## lithium nickel fluoride Li6NiF8 (Fm-3m, cubic)
r2SCAN+U results
Weiss temperature θW: -3.9 K

## Ta6MnFe intermetallic (I4/mmm, tetragonal)
r2SCAN meta-GGA results
Weiss temperature θW: 382 K

## Na2Tl2MnO6 (C2/m)
r2SCAN meta-GGA results
Weiss temperature θW: -161 K

## bismuth copper palladium oxide Bi2CuPdO6 (P21/c, monoclinic)
r2SCAN+U results
Weiss temperature θW: -42 K